DFT results

## orthorhombic NbRuPt (Cmcm)
r²SCAN results
σ_abs/V for a small spherical nanoparticle in water at λ = 400–700 nm: 8.7 μm²/μm³
σ_abs/V for a small spherical nanoparticle in water at λ = 700–1350 nm: 3.2 μm²/μm³

## trigonal TiSTe (P3m1), +1.2% isotropic strain within the (0001) plane
HSE06+D3(BJ) results
density of states within about 0.2 eV of the Fermi energy: 0.166 states/eV per atom

## tetragonal SrNi4Sn2 (I4/mcm)
r2SCAN+rVV10 results
shear modulus μ: 40 GPa
E-modulus: 108 GPa

## monoclinic Rh7In3 (C2/m)
r²SCAN results
DOS(EF): 0.98 per eV per atom

## monoclinic C6H14O5 (P2_1)
r2SCAN+rVV10 results
energy offset between the first and second valence bands: 0.00 eV

## monoclinic NaYP2O7 (P2_1)
r2SCAN shifted to the HSE06 gap results
optical absorption edge at 1 μm⁻¹ (direct transitions only): 8.04 eV
theoretical excess of the optical onset over the energy gap: 0.76 eV
optical absorption edge at 10 μm⁻¹ (direct transitions only): 8.26 eV
α_dir(589 nm): 0.00 per μm
ideal solar cell efficiency η (thickness L = 0.5 μm, direct absorption): 0.0 %

## hexagonal MoNiCu(11-20) surface (P-6m2), 10.2 Å thick
HSE results
remark: doubtful: it includes the strain energy of another functional's geometry
γ_surf: 2.66 J/m2

## SrGaGe (P63/mmc)
r²SCAN results
DOS(EF): 0.33 per eV per atom

## BiAlF6 (R-3)
r²SCAN results
highest infrared-active longitudinal optical mode frequency: 692 cm-1

## rhombohedral Mg2Zn3STe4(11-20) surface (R3m), 8.6 Å thick
GGA-PBEsol results
theoretical lowest direct bandgap: 2.000 eV

## orthorhombic BaAgScSeS2 (Cmcm)
r²SCAN results
highest infrared-active longitudinal optical mode frequency: 309 cm-1

## cubic MgMnRh2 (Fm-3m)
LDA (VWN) results
remark: not the ground state
density of states within about 0.2 eV of the Fermi energy: 1.112 states/eV per atom
mean magnitude of the group velocity on the Fermi surface: 2.239 10⁵ m/s
spin polarization near the Fermi level: 60.34 %
highest spin moment of any atom: 3.292 μB

## orthorhombic Ba2Pd5Au5 (Pmmm)
r²SCAN results
reflectance (λ = 450 nm): 53 %
reflectance (λ = 550 nm): 52 %
reflectance (λ = 633 nm): 54 %
reflectance (λ = 650 nm): 54 %

## monoclinic NaAsS2 (Cc)
a fit to the RPA's screening (on r2SCAN's bands) results
reciprocal screening length: 1.19 Å⁻¹

## trigonal Gd2CN2O2 (P-3m1), +1.5% isotropic strain within the (0001) plane
HSE results
me*: 0.71 m_e

## monoclinic K2SnHfSe4 (P2/m), [100]–[010] shear strain: +2.25%
r²SCAN results
mean nearest-neighbour (NN) spacing: 2.871 Å
shortest Hf–neighbor distance in the first coordination shell: 2.667 Å
maximum distance from Hf to its first-shell neighbors: 2.760 Å

## InSn (P4/mmm)
r²SCAN results
lattice parameter a: 3.156 Å
c-axis length: 5.416 Å
mass per unit volume: 7.186 g/cc
mean nearest-neighbour (NN) spacing: 3.156 Å

## Ba2Sc2O5 (Pnma)
r²SCAN results
shear modulus μ: 50.9 GPa
E-modulus: 132 GPa
Poisson ratio: 0.30
mass per unit volume: 5.03 g/cc
bulk modulus B: 108 GPa
universal anisotropy: 0.21

## rhombohedral Ba3Lu2In2O9 (R32)
r²SCAN results
magnetic moment per atom: 0.00 μB/atom

## InAu2Bi (Pm), neutral In vacancy, 24-atom cell, from the pure elements
GGA-PBEsol results
ΔEf: 1.16 eV

## triclinic Cs2PbCo3F12 (P-1)
r2SCAN+U shifted to the HSE06 gap results
theoretical excess of the optical onset over the energy gap: 0.04 eV
optical absorption edge at 10 μm⁻¹ (direct transitions only): 4.56 eV
α_dir(589 nm): 0.52 per μm
ideal solar cell efficiency η (thickness L = 0.5 μm, direct absorption): 19.7 %

## monoclinic Cs2TiCl4Br2 (C2/m)
LDA results
remark: doubtful
orientationally averaged effective hole mass (harmonic average): 2.619 m_e

## rhombohedral ordered SrSe0.5S0.5 (R-3m), hole-type charge carriers
HSE06 + spin-orbit coupling results
Seebeck coefficient at room temperature and a carrier concentration of 1e+18 cm⁻³: 469 μV/K
Seebeck coefficient at room temperature and a carrier concentration of 1e+19 cm⁻³: 280 μV/K
Seebeck coefficient at room temperature and a carrier concentration of 1e+20 cm⁻³: 133 μV/K
Seebeck coefficient at room temperature and a carrier concentration of 1e+21 cm⁻³: 44 μV/K

## Mg3Ir2RhGa3 (P-62m)
PET-OMAD-S (machine-learned potential) results
remark: without LO-TO splitting
top zone-centre optical mode: 301 cm-1

## orthorhombic Sc4BSe3 (Cmmm)
r²SCAN results
theoretical E_gap: 0.00 eV

## HfNbO4 (I41md)
r²SCAN results
average volume per atom: 12.3 A^3/atom

## tetragonal Sr2Rh3PtGa4 (P-4m2)
r²SCAN results
Rh 4d orbital occupancy per atom: 8.5
rhodium 4d band centre (filled states only, Fermi level at zero): -2.35 eV
Pt 5d orbital occupancy per atom: 9.1
platinum 5d band centre (filled states only, Fermi level at zero): -3.60 eV
Ga 4s orbital occupancy per atom: 1.3
gallium 4s band centre (filled states only, Fermi level at zero): -6.75 eV

## chalcopyrite AgAlSe2 (I-42d), neutral Al vacancy, Al-rich
r²SCAN results
E_f (unrelaxed): 5.30 eV
change in total magnetic moment: 1 μB

## CoGa2TiO6 (R3)
r2SCAN+U results
antiferromagnetic ordering temperature: 5.3 K
mean-field ordering temperature: 6.7 K
Curie–Weiss temperature: -1.6 K
energy span of the magnon dispersion: 1.4 meV
maximum magnon propagation speed: 0.49 km s⁻¹
smallest spin wave velocity: 0.37 km s⁻¹

## tetragonal Fe5Co4Pd(101) surface (P4/m), 10.4 Å thick
HSE results
theoretical E_gap: 0.00 eV

## monoclinic CsFe2AuBr8 (C2/m)
HSE results
largest magnitude of the magnetisation integrated over one Fe-centred atomic sphere: 3.90 μB
largest magnitude of the magnetisation integrated over one Br-centred atomic sphere: 0.14 μB

## EuIrTlH6 (F-43m)
r²SCAN results
site-projected magnetic moment of Eu: 6.83 μB